Simulation summary

According to SG4, Sn₂Ge₇Si₃ (P3m1, #156) has a volume of the conventional unit cell (Z = 1) of 283.6 Å³ and a volume per atom of 23.64 Å³. At the GGA-PBEsol level, HfOSe (F4̄3m, #216) shows a volume of the conventional unit cell (12 atoms) of 203.8 Å³. According to rVV10, Sn₃ZrSe₈ (P3̄m1, #164) has a volume of the conventional unit cell (Z = 1) of 322.1 Å³. At the rMS-RPBEl level, MgYSn2 (P4/mmm) shows a volume of the conventional unit cell of 99.33 Å³ and a number of atoms in the cell of 4. According to r2SCAN+U, Co3(C2O4)(SeO3)2 (C2/m) has a volume of the conventional unit cell (Z = 2) of 418.2 Å³ and a volume per atom of 12.30 Å³. According to r2SCAN+rVV10, Ru₃Ge₄As₃ (Im3̄m, #229) has a volume of the conventional unit cell (40 atoms) of 646.0 Å³. At the r²SCAN level, CaGeSi₃ (P6₃mc, #186) shows a volume of the conventional unit cell of 216.5 Å³ and a number of atoms in the cell of 10. At the LDA level, SnPbO₂ (P4/nmm, #129) shows a volume of the conventional unit cell (8 atoms) of 142.5 Å³ and a volume per atom of 17.81 Å³. According to PET-OMat-S (machine-learned potential), GaSc₂N₃ (Cmcm, #63) has a volume of the conventional unit cell of 265.6 Å³, a number of formula units Z of 4 and a volume per atom of 11.06 Å³. According to GGA-PBEsol, InAg₃ (I4/mmm, #139) has a volume of the conventional unit cell (8 atoms) of 141.8 Å³. At the r²SCAN level, BaN2 (C2/c) shows a volume of the conventional unit cell of 221.0 Å³ and a number of formula units Z of 4. At the rSCAN level, cubic perovskite calcium ferrate(IV) shows a volume of the conventional unit cell of 52.58 Å³, a number of formula units Z of 1 and a volume per atom of 10.52 Å³. At the r2SCAN+rVV10 level, barium monoferrite (Fe₂BaS₄) shows a volume of the conventional unit cell (14 atoms) of 311.5 Å³. At the GGA-PBEsol level, Sc4Ru2NiGa (R-3m) shows a volume of the conventional unit cell (hexagonal axes, Z = 3) of 390.3 Å³. At the PET-OMat-S (machine-learned potential) level, FeCrTa₂ (Pm3̄m, #221) shows a volume of the conventional unit cell of 232.0 Å³ and a number of formula units Z of 4. According to rVV10, ScB2N3 (Fmm2) has a volume of the conventional unit cell of 245.6 Å³ and a number of atoms in the cell of 24. At the PET-MAD-S 1.6 (machine-learned potential) level, SiGe₅P₈ (Pm, #6) shows a volume of the conventional unit cell of 320.7 Å³ and a number of formula units Z of 1. At the PET-OMat-S (machine-learned potential) level, InAlZr₄ (Pm, #6) shows a volume of the conventional unit cell of 129.7 Å³ and a number of formula units Z of 1. According to AM05, Mg4HgSe2Te3 (Imm2) has a volume of the conventional unit cell (20 atoms) of 626.9 Å³. At the Stillinger-Weber (force field) level, Zn₃CdS₃Te (Cm, #8) shows a volume of the conventional unit cell of 372.9 Å³ and a number of formula units Z of 2. At the r²SCAN level, Al₁₂Cu₇Ca₂ (P3̄, #147) shows a volume of the conventional unit cell of 340.4 Å³ and a number of formula units Z of 1. According to GGA-PBE, Be₃Cu₄B₃S₁₀ (C2, #5) has a volume of the conventional unit cell (40 atoms) of 590.8 Å³. At the r²SCAN level, In₃IrCa₃Ge₂ (P6̄2m, #189) shows a volume of the conventional unit cell (9 atoms) of 204.8 Å³. At the MACE-MPA-0 (machine-learned potential) level, GaZn₂NO₂ (Cmc2₁, #36) shows a volume of the conventional unit cell of 292.0 Å³ and a number of atoms in the cell of 24.